DFT results

Q: What does r2SCAN+U+rVV10 give for Br8 Cu2 Hf1 K1 (P-1)?
A: The Curie Weiss temperature is 138 K.

Q: What does r²SCAN give for Ce3 Ni2 Sn7 (Cmmm)?
A: The interband ε2 (0.5 eV) is 67, the interband ε2 (0.75 eV) is 50, the interband ε2 (1 eV) is 45, the interband ε2 (1.25 eV) is 35, the interband ε2 (1.5 eV) is 27 and the interband ε2 (2 eV) is 23.

Task: estimate the r²SCAN result for Co1 Zr3 (Cmcm).
Answer: largest atomic moment 0.86 μB, magnetisation 0.00 T, size of the spin polarisation at Fermi level 0.00 % and lead of parallel spins over the best other order -14 meV per magnetic atom

Task: estimate the r2SCAN+rVV10 result for Co4 Ni1 (I4/m) (remark: doubtful: it includes the strain energy of another functional's geometry).
Answer: formation energy -0.01 eV/atom

Task: estimate the r²SCAN result for PtTe2 on 3C-SiC(001).
Answer: interface energy 1.33 J/m²

Q: What does r²SCAN give for Sc4CoPd2 (R-3m)?
A: The mean Bader basin volume (Sc) is 12.2 Å³, the mean Bader basin volume (Co) is 20.4 Å³ and the mean Bader basin volume (Pd) is 32.5 Å³.

Q: What does vdW-DF-cx give for Ga1 Hg2 Rb1 Te4 (I222) (at the lattice parameters of RbHg2InTe4)?
A: The mean electron effective mass is 0.23 m_e.

Task: estimate the r2SCAN+U result for Ni3In2O6 (C2/m).
Answer: formation energy -1.45 eV/atom

Q: What does r²SCAN give for Cs2 O6 Os1 Rb3 (C2/m)?
A: The electron density of states mass is 2.9 m_e, the effective density of conduction states at 300 K is 1.2e+20 per cm³, the distance to the next conduction band of its spin is 0.07 eV, the distance to the conduction bottom of the other spin is 0.22 eV, the hole mass is 9.7 m_e and the hole density of states mass is 11 m_e.

Q: What does r²SCAN give for In4 Rh2 Sr1 Y1 (Amm2)?
A: The mean Bader charge (Sr) is 1.30 e, the mean Bader charge (Y) is 1.67 e, the mean Bader charge (Rh) is -1.28 e and the mean Bader charge (In) is -0.10 e.

Q: What does r2SCAN+rVV10 give for Cd2 Hg1 Mg1 Se4 (I-42m)?
A: The isochoric specific heat at 298 K is 0.249 J/(g K).

Q: What does r²SCAN give for Mg2SbN (P63/mmc)?
A: The calculated band gap with spin-orbit coupling is 0.00 eV.

Q: What does r²SCAN give for Ti2Pd9Sb (P4/mmm)?
A: The states at the Fermi level per eV per atom of its element (Ti 3d) is 0.67, the states at the Fermi level per eV per atom of its element (Pd 4d) is 0.21, the states at the Fermi level per eV per atom of its element (Sb 5s) is 0.018 and the states at the Fermi level per eV per atom of its element (Sb 5p) is 1.03.

Q: What does PBEsol+DMFT at 600 K with U = 5.4 eV and a fixed double counting give for NbCr2C2 (P-3m1) (u: 5.4, double counting: fixed, bands: pbesol, kelvin: 600)?
A: The magnetic ions' share of the states at the poorer edge of the gap by DMFT, taken as 0 if there is no gap or a wide band sets it is 0.00 %.

Q: What does HSE12s give for Ba1 La1 O1 (P4/nmm)?
A: The lowest optical phonon at the zone centre (negative if imaginary) is 18.74 cm⁻¹.

Task: estimate the r2SCAN+rVV10 result for Ba2FeAs2 (Ibam).
Answer: shear modulus 21.0 GPa, Young's modulus 54.1 GPa, Poisson ratio 0.29, density 5.38 g/cm³, hydrostatic bulk modulus 42.9 GPa and universal anisotropy index 0.51

Q: What does r2SCAN+rVV10 give for C12H4F4I2N2 (P-1)?
A: The energy above hull is 383 meV/atom, the cohesive energy is 5.10 eV/atom, the density is 2.57 g/cm³ and the formation energy with spin-orbit coupling is -0.190 eV/atom.

Task: estimate the r²SCAN result for Ba1 Ca2 Ge4 (Immm).
Answer: states at the Fermi level 0.38 per eV per atom

Q: What does r²SCAN give for Hf1 Mo14 Nb1 (Cmmm)?
A: The mean Bader basin volume (Hf) is 13.2 Å³, the mean Bader basin volume (Nb) is 14.7 Å³ and the mean Bader basin volume (Mo) is 16.3 Å³.

Task: estimate the r²SCAN result for Co4 Ni7 Rh1 (P-1).
Answer: mean Bader basin volume (Co) 10.5 Å³, mean Bader basin volume (Ni) 10.7 Å³ and mean Bader basin volume (Rh) 14.2 Å³

Q: What does r2SCAN + spin-orbit coupling give for holes in Li2TaO3 (C2/m) (remark: The undoped crystal's own electrons and holes change the coefficient by 10 μV/K or more up to 10¹⁸ per cm³ at 600 K and up to 10¹⁹ at 900 K, and the second set's often at heavier doping and lower temperature too. Those values hang on the gap, and on giving electrons and holes the same relaxation time. r2SCAN usually makes a gap too narrow. HSE06 gives these bands a gap of 1.46 eV)?
A: The Seebeck coefficient at 300 K (doping 1e+18 per cm³) is 602 μV/K, the Seebeck coefficient at 300 K (doping 1e+19 per cm³) is 405 μV/K, the Seebeck coefficient at 300 K (doping 1e+20 per cm³) is 215 μV/K and the Seebeck coefficient at 300 K (doping 1e+21 per cm³) is 76 μV/K.

Q: What does r²SCAN give for Ga2 La1 Pt2 Y1 (P-3m1)?
A: The field gradient Vzz (La) is -7.63 ×10²¹ V/m², the field gradient's asymmetry (La) is 0.00, the quadrupole coupling size (La) is 38.0 MHz, the highest NQR line (La) is 8.14 MHz, the field gradient Vzz (Y) is -0.31 ×10²¹ V/m² and the field gradient's asymmetry (Y) is 0.00.

Task: estimate the r2SCAN+rVV10 result for NbSe2(0001) on a Ge2Sb2Te5(0001) substrate (remark: this method failed a lab check: work of separation).
Answer: work of separation 0.327 J/m²

Q: What does r2SCAN+rVV10 give for ordered Zr0.75Ti0.25S2 (R-3m)?
A: The shear modulus is 19.5 GPa, the Young's modulus is 49.7 GPa, the Poisson ratio is 0.28, the density is 3.54 g/cm³, the hydrostatic bulk modulus is 28.0 GPa and the universal anisotropy index is 14.